r2SCAN meta-GGA gives SnPbS<sub>4</sub> [P2<sub>1</sub>/c] (remark: doubtful: the cell and its end members may not have kept one structure) a mixing energy relative to PbS<sub>2</sub> and SnS<sub>2</sub> in the Pa-3 structure of -0.787 meV/atom.